{"compound": "NiCu16ZnGe6", "space_group": "#6", "method": "hybrid DFT (HSE06)", "conventional cell volume (24 atoms) [Å³]": 306.2}
{"compound": "Ta2PtSn3", "space_group": "#164", "method": "DFT (r2SCAN)", "cell volume V [Å³]": 1742, "number of formula units Z": 12}